Computed values

CaIrPtGa₂ (space group P4/nmm)
functional: r²SCAN
4p-projected electron count per Ga site in the occupied bands: 2.3
gallium 4p band centre (filled states only, Fermi level at zero): -3.67 eV

BaCa3Si10O6N12 (space group P1)
functional: r²SCAN
5p-projected electron count per Ba site in the occupied bands: 6.0
normalized first moment of the occupied Ba 5p projected density of states about the VBM: -11.61 eV
3p-projected electron count per Si site in the occupied bands: 1.1
normalized first moment of the occupied Si 3p projected density of states about the VBM: -5.17 eV
2p-projected electron count per O site in the occupied bands: 5.3
normalized first moment of the occupied O 2p projected density of states about the VBM: -3.59 eV

ScPtIn5 (space group P4/mmm)
functional: r²SCAN
3d-projected electron count per Sc site in the occupied bands: 2.0
scandium 3d band centre (filled states only, Fermi level at zero): -1.99 eV
5d-projected electron count per Pt site in the occupied bands: 9.0
platinum 5d band centre (filled states only, Fermi level at zero): -4.01 eV
5s-projected electron count per In site in the occupied bands: 1.1
indium 5s band centre (filled states only, Fermi level at zero): -6.12 eV

YTiCo₁₁ (space group Imm2)
functional: r²SCAN
4d-projected electron count per Y site in the occupied bands: 2.4
yttrium 4d band centre (filled states only, Fermi level at zero): -2.81 eV
3d-projected electron count per Ti site in the occupied bands: 3.0
titanium 3d band centre (filled states only, Fermi level at zero): -2.57 eV
3d-projected electron count per Co site in the occupied bands: 7.8
cobalt 3d band centre (filled states only, Fermi level at zero): -2.86 eV

WFePt₄ (space group P4/mmm)
functional: r²SCAN
5d-projected electron count per W site in the occupied bands: 4.9
tungsten 5d band centre (filled states only, Fermi level at zero): -3.50 eV
3d-projected electron count per Fe site in the occupied bands: 6.5
iron 3d band centre (filled states only, Fermi level at zero): -3.57 eV
5d-projected electron count per Pt site in the occupied bands: 9.0
platinum 5d band centre (filled states only, Fermi level at zero): -3.79 eV

Zn3AsAt3 (space group Pm)
functional: r2SCAN+rVV10
6p-projected electron count per At site in the occupied bands: 5.5
normalized first moment of the occupied At 6p projected density of states about the VBM: -2.29 eV

Ni2Cu3 (space group R-3m)
functional: r²SCAN
3d-projected electron count per Ni site in the occupied bands: 8.8
nickel 3d band centre (filled states only, Fermi level at zero): -2.15 eV
3d-projected electron count per Cu site in the occupied bands: 9.8
copper 3d band centre (filled states only, Fermi level at zero): -3.07 eV

AuSn₄SeS₂ (space group P2/m)
functional: r²SCAN
5d-projected electron count per Au site in the occupied bands: 9.6
gold 5d band centre (filled states only, Fermi level at zero): -5.14 eV
5s-projected electron count per Sn site in the occupied bands: 1.8
tin 5s band centre (filled states only, Fermi level at zero): -6.58 eV
5p-projected electron count per Sn site in the occupied bands: 1.9
4p-projected electron count per Se site in the occupied bands: 4.5

Co₅Pt (space group P-62m)
functional: r²SCAN
3d-projected electron count per Co site in the occupied bands: 7.7
cobalt 3d band centre (filled states only, Fermi level at zero): -2.68 eV
5d-projected electron count per Pt site in the occupied bands: 9.0
platinum 5d band centre (filled states only, Fermi level at zero): -4.37 eV

Ba₃Pd₂Sb₄ (space group C2/m)
functional: r2SCAN+rVV10
5p-projected electron count per Sb site in the occupied bands: 4.0
antimony 5p band centre (filled states only, Fermi level at zero): -2.50 eV

Fr₃AgF₆ (space group C2/m)
functional: r²SCAN
4d-projected electron count per Ag site in the occupied bands: 8.9
normalized first moment of the occupied Ag 4d projected density of states about the VBM: -3.41 eV
2p-projected electron count per F site in the occupied bands: 5.7
normalized first moment of the occupied F 2p projected density of states about the VBM: -2.12 eV

Sr2LaPt4Ga3 (space group P-4m2)
functional: r²SCAN
5d-projected electron count per La site in the occupied bands: 2.3
lanthanum 5d band centre (filled states only, Fermi level at zero): -2.90 eV
4f-projected electron count per La site in the occupied bands: 0.2
lanthanum 4f band centre (filled states only, Fermi level at zero): -2.58 eV
5d-projected electron count per Pt site in the occupied bands: 9.1
platinum 5d band centre (filled states only, Fermi level at zero): -3.37 eV

ScPt9In2 (space group P4/mmm)
functional: r²SCAN
5p-projected electron count per In site in the occupied bands: 2.1
indium 5p band centre (filled states only, Fermi level at zero): -4.72 eV

Ni₅V(PO₄)₆ (space group R3)
functional: r2SCAN+U
3d-projected electron count per Ni site in the occupied bands: 8.1
normalized first moment of the occupied Ni 3d projected density of states about the VBM: -2.62 eV
3d-projected electron count per V site in the occupied bands: 2.8
normalized first moment of the occupied V 3d projected density of states about the VBM: -4.51 eV
3p-projected electron count per P site in the occupied bands: 1.0
normalized first moment of the occupied P 3p projected density of states about the VBM: -5.27 eV

LaRh₂O₅ (space group Pnma)
functional: r²SCAN
5d-projected electron count per La site in the occupied bands: 1.1
lanthanum 5d band centre (filled states only, Fermi level at zero): -4.27 eV
4f-projected electron count per La site in the occupied bands: 0.2
lanthanum 4f band centre (filled states only, Fermi level at zero): -3.04 eV
4d-projected electron count per Rh site in the occupied bands: 7.1
rhodium 4d band centre (filled states only, Fermi level at zero): -2.98 eV

Fr₂Ag₂ZrTe₄ (space group C222)
functional: r2SCAN+rVV10
5p-projected electron count per Te site in the occupied bands: 4.8
normalized first moment of the occupied Te 5p projected density of states about the VBM: -1.86 eV

CaMnTeO6 (space group P-31c)
functional: r2SCAN+U
2p-projected electron count per O site in the occupied bands: 5.0
normalized first moment of the occupied O 2p projected density of states about the VBM: -2.21 eV

Sn₃Bi (space group P4/mmm)
functional: r2SCAN+rVV10
6p-projected electron count per Bi site in the occupied bands: 3.1
bismuth 6p band centre (filled states only, Fermi level at zero): -2.93 eV

SrIrCu₂ (space group R3m)
functional: r²SCAN
5d-projected electron count per Ir site in the occupied bands: 8.6
iridium 5d band centre (filled states only, Fermi level at zero): -2.28 eV
3d-projected electron count per Cu site in the occupied bands: 9.7
copper 3d band centre (filled states only, Fermi level at zero): -3.01 eV

La₄AsP₂N (space group Cmcm)
functional: r2SCAN+rVV10
5d-projected electron count per La site in the occupied bands: 1.8
normalized first moment of the occupied La 5d projected density of states about the VBM: -2.43 eV
4f-projected electron count per La site in the occupied bands: 0.2
normalized first moment of the occupied La 4f projected density of states about the VBM: -1.34 eV
4s-projected electron count per As site in the occupied bands: 1.6
normalized first moment of the occupied As 4s projected density of states about the VBM: -9.35 eV

Gd₃Ru₄Si₁₂ (space group Cmce)
functional: r²SCAN
5d-projected electron count per Gd site in the occupied bands: 2.3
gadolinium 5d band centre (filled states only, Fermi level at zero): -3.71 eV
4f-projected electron count per Gd site in the occupied bands: 7.1
gadolinium 4f band centre (filled states only, Fermi level at zero): -5.43 eV
4d-projected electron count per Ru site in the occupied bands: 7.6
ruthenium 4d band centre (filled states only, Fermi level at zero): -3.20 eV

C₁₈H₁₈INOS (space group P-1)
functional: r2SCAN+rVV10
2p-projected electron count per C site in the occupied bands: 2.8
normalized first moment of the occupied C 2p projected density of states about the VBM: -5.35 eV
1s-projected electron count per H site in the occupied bands: 0.7
normalized first moment of the occupied H 1s projected density of states about the VBM: -5.83 eV
2p-projected electron count per O site in the occupied bands: 4.1
normalized first moment of the occupied O 2p projected density of states about the VBM: -5.03 eV

BaAg₂In₂ (space group I4/mmm)
functional: r²SCAN
5p-projected electron count per Ba site in the occupied bands: 6.0
barium 5p band centre (filled states only, Fermi level at zero): -13.80 eV
4d-projected electron count per Ag site in the occupied bands: 9.8
silver 4d band centre (filled states only, Fermi level at zero): -4.92 eV
5s-projected electron count per In site in the occupied bands: 1.4
indium 5s band centre (filled states only, Fermi level at zero): -5.22 eV

Ag₃BS₃ (space group C2/c)
functional: r²SCAN
4d-projected electron count per Ag site in the occupied bands: 9.8
normalized first moment of the occupied Ag 4d projected density of states about the VBM: -3.51 eV
2p-projected electron count per B site in the occupied bands: 2.3
3p-projected electron count per S site in the occupied bands: 4.6
normalized first moment of the occupied S 3p projected density of states about the VBM: -3.41 eV